Computed values

Q: What does r2SCAN+rVV10 give for Cs₃BiO₃ (space group P2₁3)?
A: The maximum phonon wavenumber is 607 1/cm, the frequency of the highest longitudinal optical (LO) mode at the Γ point is 607 1/cm, the mean phonon frequency is 176 1/cm, the θ_D (from mean phonon frequency) is 337 K, the width of the largest phonon bandgap is 216 1/cm and the zero-point energy is 32.7 meV atom⁻¹.

Task: estimate the r2SCAN result for CaY3Mg2 (space group P4/mmm).
Answer: calculated density 3.17 g/cm^3

Q: What does r2SCAN give for NiPdPt (space group Cmcm)?
A: The bare conduction-electron plasma energy E_p is 5.33 eV, the minimum Drude plasma frequency over polarization directions is 4.46 eV, the ħω of the lowest plasmon is 23.93 eV, the −ε_1/ε_2 at 633 nm is 0.64, the solar energy absorption of an opaque layer is 29 % and the luminous transmittance of a 10 nm thick film is 19 %.

Q: What does r2SCAN with HSE06 band edges give for Cl on the O site (Cl_O) in beta-BeO?
A: The unpaired electron number in the q = +1 state is 0.00, the unpaired electron number in the q = 0 state is 1 and the unpaired electron number in the q = -1 state is 0.00.

Q: What does r2SCAN give for Pd3PtGe (space group C2/m)?
A: The DOS at the Fermi level (SOC included) is 0.47 per eV per atom.

Task: estimate the MVS result for ScPt₇ (space group Fm3̄m).
Answer: N(E) within ~0.4 eV of E_F 0.873 states/eV per atom

Q: What does r2SCAN+U give for NaCoH2BP2O9 (space group P21/c)?
A: The magnitude of e²qQ/h at the Co site is 90.4 MHz, the highest zero-field quadrupole resonance frequency of the Co nuclei is 18.4 MHz, the B-site V_zz is 0.37 ×10²¹ V/m², the boron electric field gradient (EFG) asymmetry parameter is 0.97, the magnitude of e²qQ/h at the B site is 0.359 MHz and the highest zero-field quadrupole resonance frequency of the B nuclei is 0.206 MHz.

Q: What does PBEsol give for Mg₆TlGaN (space group F4̄3m)?
A: The longitudinal sound speed in the polycrystalline material is 4.623 km/s, the transverse sound velocity v_t of the polycrystalline aggregate is 2.564 km/s and the Debye characteristic temperature from elastic data is 320.3 K.

Task: estimate the r2SCAN result for SrY₂Si₃O₁₀ (space group P2₁/m).
Answer: minimum Si–O interatomic distance 1.61 Å, minimum Y–O interatomic distance 2.21 Å and minimum Sr–O interatomic distance 2.51 Å

Task: estimate the r2SCAN result for LaIr₃AuB (space group P6/mmm).
Answer: absorption cross section per unit volume of a small sphere in water from 400 to 700 nm 16 μm²/μm³ and absorption cross section per unit volume of a small sphere in water from 700 to 1350 nm 4.3 μm²/μm³

Q: What does r2SCAN+rVV10 with HSE06 band edges give for a ZnSe(110) [F4̄3m]/ZnS(110) [F4̄3m] heterostructure?
A: The valence band offset (film relative to the substrate) is 0.70 eV and the conduction band offset (film relative to the substrate) is -0.36 eV.

Task: estimate the r2SCAN result for La4Au (space group I4/m).
Answer: shear modulus G 14.7 GPa, E-modulus 37.6 GPa, Poisson's ratio σ 0.28, calculated density 7.35 g/cm^3, bulk modulus (K) 28.2 GPa and universal elastic anisotropy (A_U) 0.97

Task: estimate the HSE06 result for W on Hf's site in HfW2O8 (space group P213).
Answer: (+/2+) CTL above the VBM 2.77 eV, (+/2+) CTL below the CBM 2.67 eV, (0/+) CTL above the VBM 3.42 eV, donor ionization energy (0/+) 2.02 eV, acceptor ionization energy (-/0) 4.19 eV and (-/0) CTL below the CBM 1.25 eV

Q: What does r2SCAN give for the (10-14) surface of Ag4InP10 (space group R3m) (ending in 3 P over Ag)?
A: The E_vac − E_F is 5.33 eV.

Q: What does an optimally tuned hybrid give for LiSO₃F (space group C2/m)?
A: The calculated energy gap is 11.30 eV.

Task: estimate the r2SCAN result for TiNi₆Zn (space group P4/mmm).
Answer: density of electronic states at ε_F 0.69 per eV per atom